Computed values

[r2SCAN meta-GGA] Al4NiSr2Ge2 in I4/mmm: Vzz at the Ge nucleus = 1.31 ×10²¹ V/m², EFG asymmetry parameter η at the Ge site = 0.00, Ge NQCC (absolute value) = 6.19 MHz, maximum germanium nuclear quadrupole resonance (NQR) frequency = 1.03 MHz
[r2SCAN meta-GGA] alpha-LiSiON: Vzz at the Li nucleus = 0.161 ×10²¹ V/m², EFG asymmetry parameter η at the Li site = 0.36, Li NQCC (absolute value) = 0.155 MHz, maximum lithium nuclear quadrupole resonance (NQR) frequency = 0.079 MHz, Vzz at the Si nucleus = -2.66 ×10²¹ V/m², EFG asymmetry parameter η at the Si site = 0.19
[r²SCAN+rVV10] C16H14Br2CuN2O4 in C2/c: Vzz at the N nucleus = 9.19 ×10²¹ V/m², EFG asymmetry parameter η at the N site = 0.51, N NQCC (absolute value) = 4.54 MHz, maximum nitrogen nuclear quadrupole resonance (NQR) frequency = 3.99 MHz, Vzz at the Cu nucleus = -4.92 ×10²¹ V/m², EFG asymmetry parameter η at the Cu site = 0.84
[r2SCAN meta-GGA] In5AgY3 in P-62m: Vzz at the Y nucleus = -3.99 ×10²¹ V/m², EFG asymmetry parameter η at the Y site = 0.27, Vzz at the Ag nucleus = -2.37 ×10²¹ V/m², EFG asymmetry parameter η at the Ag site = 0.00
[r2SCAN meta-GGA] ZnOsTh2 in P2_1/m: Vzz at the Zn nucleus = 4.72 ×10²¹ V/m², EFG asymmetry parameter η at the Zn site = 0.71, Zn NQCC (absolute value) = 13.9 MHz, maximum zinc nuclear quadrupole resonance (NQR) frequency = 3.86 MHz
[r²SCAN+rVV10] C16H20N2O in C2: Vzz at the O nucleus = -14.0 ×10²¹ V/m², EFG asymmetry parameter η at the O site = 0.46, O NQCC (absolute value) = 8.70 MHz, maximum oxygen nuclear quadrupole resonance (NQR) frequency = 2.51 MHz
[r2SCAN meta-GGA] Zn2Au4Cu3 in C2/m: Vzz at the Zn nucleus = 2.10 ×10²¹ V/m², EFG asymmetry parameter η at the Zn site = 0.20, Zn NQCC (absolute value) = 6.19 MHz, maximum zinc nuclear quadrupole resonance (NQR) frequency = 1.84 MHz
[r2SCAN meta-GGA] InPtNi2 in I4/mmm: Vzz at the Ni nucleus = 1.02 ×10²¹ V/m², EFG asymmetry parameter η at the Ni site = 0.00, Ni NQCC (absolute value) = 4.01 MHz, maximum nickel nuclear quadrupole resonance (NQR) frequency = 2.01 MHz, Vzz at the In nucleus = 2.55 ×10²¹ V/m², EFG asymmetry parameter η at the In site = 0.00
[r²SCAN+rVV10] Bi3Te in Pmm2: Vzz at the Te nucleus = 3.52 ×10²¹ V/m², EFG asymmetry parameter η at the Te site = 0.59
[r²SCAN+rVV10] K2RuONBr5 in Pnma: Vzz at the N nucleus = -2.85 ×10²¹ V/m², EFG asymmetry parameter η at the N site = 0.07, N NQCC (absolute value) = 1.41 MHz, maximum nitrogen nuclear quadrupole resonance (NQR) frequency = 1.08 MHz
[r2SCAN meta-GGA] Al3CoZr3Ge2 in P-62m: Vzz at the Zr nucleus = -2.92 ×10²¹ V/m², EFG asymmetry parameter η at the Zr site = 0.09, Zr NQCC (absolute value) = 12.4 MHz, maximum zirconium nuclear quadrupole resonance (NQR) frequency = 3.72 MHz, Vzz at the Co nucleus = 0.16 ×10²¹ V/m², EFG asymmetry parameter η at the Co site = 0.00
[r²SCAN+rVV10] C38H32F2N2Si2 in P-1: Vzz at the N nucleus = -10.3 ×10²¹ V/m², EFG asymmetry parameter η at the N site = 0.31, N NQCC (absolute value) = 5.07 MHz, maximum nitrogen nuclear quadrupole resonance (NQR) frequency = 4.19 MHz, Vzz at the Si nucleus = 7.00 ×10²¹ V/m², EFG asymmetry parameter η at the Si site = 0.04
[r²SCAN+rVV10] C17H16INO2 in P2_1: Vzz at the N nucleus = -8.47 ×10²¹ V/m², EFG asymmetry parameter η at the N site = 0.31, N NQCC (absolute value) = 4.19 MHz, maximum nitrogen nuclear quadrupole resonance (NQR) frequency = 3.47 MHz, Vzz at the I nucleus = 107 ×10²¹ V/m², EFG asymmetry parameter η at the I site = 0.05
[r2SCAN meta-GGA] Y2Pt3GaAl4 in P-4m2: Vzz at the Y nucleus = 5.17 ×10²¹ V/m², EFG asymmetry parameter η at the Y site = 0.25, Vzz at the Ga nucleus = -5.72 ×10²¹ V/m², EFG asymmetry parameter η at the Ga site = 0.00, Ga NQCC (absolute value) = 23.7 MHz, maximum gallium nuclear quadrupole resonance (NQR) frequency = 11.8 MHz
[r2SCAN meta-GGA] KEuP4O12 in P21/c: Vzz at the K nucleus = -1.50 ×10²¹ V/m², EFG asymmetry parameter η at the K site = 0.72, K NQCC (absolute value) = 2.18 MHz, maximum potassium nuclear quadrupole resonance (NQR) frequency = 1.18 MHz
[r²SCAN+rVV10] Bi5LaO9 in Cm: Vzz at the La nucleus = -2.78 ×10²¹ V/m², EFG asymmetry parameter η at the La site = 0.66, La NQCC (absolute value) = 13.8 MHz, maximum lanthanum nuclear quadrupole resonance (NQR) frequency = 2.83 MHz
[r²SCAN+U] Cu3In2P4O16 in P2_1/c: Vzz at the In nucleus = -5.25 ×10²¹ V/m², EFG asymmetry parameter η at the In site = 0.59, In NQCC (absolute value) = 98.1 MHz, maximum indium nuclear quadrupole resonance (NQR) frequency = 15.9 MHz
[r²SCAN+rVV10] C18H48GeSi4 in R3: Vzz at the Ge nucleus = -0.98 ×10²¹ V/m², EFG asymmetry parameter η at the Ge site = 0.00, Ge NQCC (absolute value) = 4.66 MHz, maximum germanium nuclear quadrupole resonance (NQR) frequency = 0.777 MHz
[r2SCAN meta-GGA] LaPdSn in Pnma: Vzz at the La nucleus = 3.38 ×10²¹ V/m², EFG asymmetry parameter η at the La site = 0.10, La NQCC (absolute value) = 16.9 MHz, maximum lanthanum nuclear quadrupole resonance (NQR) frequency = 3.61 MHz, Vzz at the Pd nucleus = 5.44 ×10²¹ V/m², EFG asymmetry parameter η at the Pd site = 0.42
[r2SCAN meta-GGA] GaCo2Mg3 in Fd-3m: Vzz at the Mg nucleus = -1.41 ×10²¹ V/m², EFG asymmetry parameter η at the Mg site = 0.62, Mg NQCC (absolute value) = 6.80 MHz, maximum magnesium nuclear quadrupole resonance (NQR) frequency = 1.92 MHz, Vzz at the Co nucleus = -2.57 ×10²¹ V/m², EFG asymmetry parameter η at the Co site = 0.00
[r2SCAN meta-GGA] Sn3Pd4Ba2 in Cmce: Vzz at the Ba nucleus = 6.22 ×10²¹ V/m², EFG asymmetry parameter η at the Ba site = 0.79, Ba NQCC (absolute value) = 35.5 MHz, maximum barium nuclear quadrupole resonance (NQR) frequency = 19.5 MHz
[r²SCAN+rVV10] Pd2BaGeSe4 in I-42m: Vzz at the Ba nucleus = -3.05 ×10²¹ V/m², EFG asymmetry parameter η at the Ba site = 0.00, Ba NQCC (absolute value) = 17.4 MHz, maximum barium nuclear quadrupole resonance (NQR) frequency = 8.69 MHz, Vzz at the Ge nucleus = 0.07 ×10²¹ V/m², EFG asymmetry parameter η at the Ge site = 0.00
[r2SCAN meta-GGA] ZnNiV in Pmmn: Vzz at the V nucleus = 1.43 ×10²¹ V/m², EFG asymmetry parameter η at the V site = 0.93, V NQCC (absolute value) = 1.80 MHz, maximum vanadium nuclear quadrupole resonance (NQR) frequency = 0.350 MHz, Vzz at the Zn nucleus = -0.58 ×10²¹ V/m², EFG asymmetry parameter η at the Zn site = 0.56
[r2SCAN meta-GGA] VCeNaO5 in C2/c: Vzz at the Na nucleus = -1.43 ×10²¹ V/m², EFG asymmetry parameter η at the Na site = 0.92, Na NQCC (absolute value) = 3.59 MHz, maximum sodium nuclear quadrupole resonance (NQR) frequency = 2.04 MHz, Vzz at the Ce nucleus = -15.2 ×10²¹ V/m², EFG asymmetry parameter η at the Ce site = 0.47
[r2SCAN meta-GGA] CoTbSi in Pnma: Vzz at the Co nucleus = 4.66 ×10²¹ V/m², EFG asymmetry parameter η at the Co site = 0.99, Co NQCC (absolute value) = 47.3 MHz, maximum cobalt nuclear quadrupole resonance (NQR) frequency = 9.06 MHz, Vzz at the Si nucleus = 1.66 ×10²¹ V/m², EFG asymmetry parameter η at the Si site = 0.08
[r2SCAN meta-GGA] BaSiN2 in Cmce: Vzz at the Ba nucleus = 15.6 ×10²¹ V/m², EFG asymmetry parameter η at the Ba site = 0.65, Ba NQCC (absolute value) = 88.9 MHz, maximum barium nuclear quadrupole resonance (NQR) frequency = 47.5 MHz, Vzz at the Si nucleus = 1.75 ×10²¹ V/m², EFG asymmetry parameter η at the Si site = 0.11
[r2SCAN meta-GGA] Ni2CaP2 in P4/nmm: Vzz at the Ca nucleus = 0.49 ×10²¹ V/m², EFG asymmetry parameter η at the Ca site = 0.00, Ca NQCC (absolute value) = 0.486 MHz, maximum calcium nuclear quadrupole resonance (NQR) frequency = 0.104 MHz
[r²SCAN+rVV10] ZrK2As2S6 in P-3: Vzz at the S nucleus = 14.8 ×10²¹ V/m², EFG asymmetry parameter η at the S site = 0.07, S NQCC (absolute value) = 24.9 MHz, maximum sulfur nuclear quadrupole resonance (NQR) frequency = 12.4 MHz
[r2SCAN meta-GGA] Sn3Mg3Ba in P2_1/m: Vzz at the Ba nucleus = 1.10 ×10²¹ V/m², EFG asymmetry parameter η at the Ba site = 0.80, Ba NQCC (absolute value) = 6.30 MHz, maximum barium nuclear quadrupole resonance (NQR) frequency = 3.47 MHz
[r2SCAN meta-GGA] NiCr11S16 in P-1: Vzz at the Ni nucleus = -2.62 ×10²¹ V/m², EFG asymmetry parameter η at the Ni site = 0.91, Ni NQCC (absolute value) = 10.3 MHz, maximum nickel nuclear quadrupole resonance (NQR) frequency = 5.80 MHz
[r2SCAN meta-GGA] Ga15In2Zn2 in R-3m: Vzz at the Zn nucleus = 4.36 ×10²¹ V/m², EFG asymmetry parameter η at the Zn site = 0.00, Zn NQCC (absolute value) = 12.9 MHz, maximum zinc nuclear quadrupole resonance (NQR) frequency = 3.86 MHz, Vzz at the In nucleus = -4.32 ×10²¹ V/m², EFG asymmetry parameter η at the In site = 0.00
[r2SCAN meta-GGA] Hf2CS MAX phase in P6_3/mmc: Vzz at the Hf nucleus = 3.28 ×10²¹ V/m², EFG asymmetry parameter η at the Hf site = 0.00, Hf NQCC (absolute value) = 267 MHz, maximum hafnium nuclear quadrupole resonance (NQR) frequency = 57.2 MHz, Vzz at the C nucleus = 0.41 ×10²¹ V/m², EFG asymmetry parameter η at the C site = 0.00